- La2MnNi9 intermetallic (space group P4/mmm): r2SCAN Ni 3d orbital occupancy per atom 8.9, occupied Ni 3d band center relative to the Fermi level -1.76 eV
- sodium ruthenium chloride Na3RuCl7 (space group Cm): r²SCAN+rVV10 Ru 4d orbital occupancy per atom 6.2, occupied Ru 4d band center relative to the valence band maximum -3.45 eV, Cl 3p orbital occupancy per atom 5.5, occupied Cl 3p band center relative to the valence band maximum -2.47 eV
- SmNiGa4 intermetallic (space group Cmcm): r2SCAN Sm 5d orbital occupancy per atom 2.4, occupied Sm 5d band center relative to the Fermi level -2.84 eV, Ni 3d orbital occupancy per atom 8.9, occupied Ni 3d band center relative to the Fermi level -2.38 eV, Ga 4s orbital occupancy per atom 1.1, occupied Ga 4s band center relative to the Fermi level -6.55 eV
- La3YAg4 intermetallic (space group P4/mmm): r2SCAN Ag 4d orbital occupancy per atom 9.7, occupied Ag 4d band center relative to the Fermi level -5.09 eV
- manganese aluminum chromium oxide Mn3Al4Cr2O12 (space group C2/m): r²SCAN+U O 2p orbital occupancy per atom 5.2, occupied O 2p band center relative to the valence band maximum -3.77 eV
- PdAuTe4 (space group P2/m): r²SCAN+rVV10 Pd 4d orbital occupancy per atom 9.1, occupied Pd 4d band center relative to the Fermi level -3.78 eV, Au 5d orbital occupancy per atom 9.5, occupied Au 5d band center relative to the Fermi level -5.04 eV, Te 5s orbital occupancy per atom 1.9, occupied Te 5s band center relative to the Fermi level -11.73 eV
- calcium mercury bromide Ca2HgBr6 (space group C2/m): r²SCAN+rVV10 Hg 5d orbital occupancy per atom 10, occupied Hg 5d band center relative to the valence band maximum -5.41 eV, Br 4p orbital occupancy per atom 5.6, occupied Br 4p band center relative to the valence band maximum -1.45 eV
- CaU(PO4)2 (space group Pnma): r²SCAN+U O 2p orbital occupancy per atom 5.0, occupied O 2p band center relative to the valence band maximum -4.08 eV
- niobium manganese germanide Nb9Mn4Ge (space group I4/mcm): r2SCAN Ge 4p orbital occupancy per atom 2.9, occupied Ge 4p band center relative to the Fermi level -3.81 eV
- Mn16GeC4 (space group C2/m): r2SCAN Mn 3d orbital occupancy per atom 5.6, occupied Mn 3d band center relative to the Fermi level -2.93 eV, Ge 4s orbital occupancy per atom 1.5, occupied Ge 4s band center relative to the Fermi level -10.08 eV, Ge 4p orbital occupancy per atom 3.5, occupied Ge 4p band center relative to the Fermi level -4.33 eV
- BaSiN2 (space group Pnma): r2SCAN Ba 5p orbital occupancy per atom 5.9, occupied Ba 5p band center relative to the valence band maximum -12.77 eV, Si 3p orbital occupancy per atom 1.2, occupied Si 3p band center relative to the valence band maximum -5.06 eV, N 2p orbital occupancy per atom 4.6, occupied N 2p band center relative to the valence band maximum -2.87 eV
- lanthanum iridium telluride La6IrTe5 (space group C2/m): r²SCAN+rVV10 Te 5s orbital occupancy per atom 1.6, occupied Te 5s band center relative to the Fermi level -11.95 eV, Te 5p orbital occupancy per atom 4.4, occupied Te 5p band center relative to the Fermi level -3.66 eV